First-principles data

According to DFT (r2SCAN), GaLi3GeO5 in Pna21, #33 has an electron effective mass of 0.49 m_e.
At the DFT (r2SCAN) level, W2U11Li8Na2O44 in P-1, #2 shows a formation energy of -2.97 eV/atom.
According to hybrid DFT (HSE06), Li3BaCrN3 in R-3 has a calculated least direct gap of 1.58 eV.
According to vdW-DF2, Li_In in wurtzite InAs (1 in 18) has a calculated gap between filled and empty levels of 0.000 eV.
At the r2SCAN+rVV10 level, SnHPO4 in P21/c, #14 shows a shear modulus of 17.4 GPa, a Young's modulus of 44.5 GPa, a Poisson ratio of 0.28, a density of 4.06 g/cm³, a hydrostatic bulk modulus of 29.6 GPa and a universal anisotropy index of 1.4. Measurements on SnHPO4 (P21/c) find a density of 4 g/cm³.
According to DFT (r2SCAN), YCu2AlSi in I4mm has a mean Bader basin volume (Y) of 15.6 Å³, a mean Bader basin volume (Cu) of 17.5 Å³, a mean Bader basin volume (Al) of 10.6 Å³ and a mean Bader basin volume (Si) of 20.8 Å³.
According to DFT (r2SCAN), PdNa2O3 in C2/m, #12 has a distance to the next valence band of 0.23 eV.
At the DFT (r2SCAN) level, RhCrZr2 in Cmmm, #65 shows a magnetic moment of 0.32 μB/atom.
According to PET-MAD-S 1.6 (machine-learned potential), Ga4LaSr in I-4m2, #119 has a formation energy of -0.70 eV/atom.
At the hybrid DFT (HSE06) level, paraelectric Nb2Bi2PbO9 shows a calculated band gap of 2.39 eV. In the lab, Nb2Bi2PbO9 (Cmc21) shows an optical gap of 2.88 eV.
According to DFT (r2SCAN), Cd2MgO3 in Cc, #9 has a highest polar longitudinal frequency of 586 cm-1.
According to r2SCAN+U+rVV10, VSn2KBr8 in P-1, #2 has an electron density of states mass of 16 m_e, an effective density of conduction states at 300 K of 1.6e+21 per cm³, a distance to the next conduction band of its spin of 1.01 eV, a hole mass of 5.8 m_e, a hole density of states mass of 6.2 m_e and an effective density of valence states at 300 K of 3.9e+20 per cm³.
At the hybrid DFT (HSE06) level, TlGa2AlAs4 in I-4 shows a calculated band gap of 0.88 eV.
According to r2SCAN and HSE06, GdLa15O24 in C2, #5 has an elastic constant (C44) of 51.8 GPa, an elastic constant (C55) of 34.7 GPa, an elastic constant (C66) of 48.6 GPa, an elastic constant (C15) of 0.1 GPa, an elastic constant (C25) of 0.0 GPa and an elastic constant (C35) of 0.1 GPa.
According to r2SCAN+rVV10, ordered LaI0.5Cl2.5 in Pm, #6 has a distance to the next valence band of 0.00 eV.
At the r2SCAN+rVV10 level, CdSnSCl2 in Cmcm shows an electron effective mass of 0.75 m_e.